First-principles data

We ran hybrid DFT (HSE06) on Cl6 K1 Rb2 Rh1(10-10) (P-3m1) (12.1 Å film) and found that its surface IP is 6.43 eV. When substitutional Li on the Zn site (Li(Zn)) in Cd4 Te5 Zn1 (R3m) is calculated with r2SCAN+rVV10 with HSE06 band edges, the (0/−) CTL above the VBM is 0.06 eV and the (0/−) CTL below the CBM is 1.51 eV. When Ca1 In4 La1 Rh2 (Amm2) is calculated with DFT (r2SCAN), the resistivity × MFP, worst axis is 24.6 ×10⁻¹⁶ Ω m². When Ag1 Au2 Mg4 Pd1 (R-3m) is calculated with DFT (r2SCAN), the interband ε_2 at 0.5 eV is 80, the interband ε_2 at 0.75 eV is 29, the interband ε_2 at 1 eV is 24, the interband ε_2 at 1.25 eV is 17, the interband ε_2 at 1.5 eV is 11 and the interband ε_2 at 2 eV is 13. When Cu5Zn4Te3O18 (C2/c) is calculated with DFT (r2SCAN), the average electron effective mass is 18.00 m₀. We ran r2SCAN+rVV10 on Pt2 S1 Te3 (C2/m) and found that its bare conduction-electron plasma energy E_p is 1.69 eV, its minimum unscreened plasma energy over polarizations is 1.42 eV, its energy of the lowest-lying plasmon is 19.19 eV, its solar energy absorption of an opaque layer is 53 %, its visible light transmittance of a 10 nm film is 22 % and its width of the hyperbolic region is 0.00 eV. We ran rev-vdW-DF2 on BaCaPbBi (Pmmm) and found that its volume per atom is 36.0 Å³/atom. When HfNi2Si2 (I4/mmm) is calculated with PBEsol with spin–orbit coupling, the a-axis resistivity at room temperature is 15 μΩ·cm and the resistivity ρ_c at room temperature is 8.6 μΩ·cm.